DFT results

With HSE06, we obtain for Rb2TaTe3 in P-1 a calculated E_g (direct) of 1.84 eV, a calculated band-gap energy (incl. SOC) of 1.76 eV and a calculated lowest direct bandgap including spin-orbit interaction of 1.80 eV.

Calculations on MnNiRuSi in F-43m with r2SCAN yield a reflectivity at 450 nm of 45 %, a reflectivity at 550 nm of 50 %, a reflectivity at 633 nm of 50 % and a reflectivity at 650 nm of 49 %.

With r2SCAN, we obtain for YNbN2 in P63/mmc (temperature: 300) a r2SCAN BTE 4ph share of heat-carrying phonon scattering at room temperature of 9.2 % and a MFP below which phonons contribute 50% of κ_lat at room temperature (r²SCAN, BTE) of 147.8 nm.

Calculations on LaSiO in No. 166 (gap: own) with Meep, on r²SCAN yield a mask-induced best-focus difference between two pitches of 5.7 nm and a photomask dense-line image contrast of 97.0 %.

Calculations on BaRh2Ga9 in P6/mmm with r2SCAN yield a Ba 5d partial density of states at the Fermi level per eV per Ba atom of 0.18, a Rh 4d partial density of states at the Fermi level per eV per Rh atom of 0.13, a Ga 4s partial density of states at the Fermi level per eV per Ga atom of 0.021 and a Ga 4p partial density of states at the Fermi level per eV per Ga atom of 0.12.

Calculations on trigonal La2O2S (0001) on a rhombohedral Al2O3 (0001) substrate with r²SCAN+rVV10 yield a work of separation of 1.77 J m-2, a d_min (film–substrate) of 1.79 Å and a potential step due to the interface dipole of -0.855 eV.

With PBEsol, we obtain for Ba2GaAl in R3m (+1.5% biaxial strain in the (0001) plane) a frequency of the lowest Γ-point optical mode (negative values denote imaginary frequencies) of 51.44 cm⁻¹.

Calculations on Co5Ru3 in No. 65 with r²SCAN+DMFT at 600 K with a fixed double counting (remark: with mostly assumed scattering) yield an electronic thermal conductivity κ_e in the paramagnetic state at 600 K from DMFT of 62.3 W m-1 K-1.